Computed values

Q: What does r2SCAN give for yttrium metaphosphate (YP3O9) [Cc, no. 9] (remark: signs depend on the cell's orientation)?
A: The electronic part of the linear electro-optic coefficient r42 is -0.47 pm/V, the electronic part of the linear electro-optic coefficient r23 is -0.47 pm/V, the electronic part of the linear electro-optic coefficient r11 is -0.24 pm/V, the electronic part of the linear electro-optic coefficient r33 is 0.18 pm/V, the electronic part of the linear electro-optic coefficient r13 is 0.08 pm/V and the electronic part of the linear electro-optic coefficient r21 is 0.03 pm/V.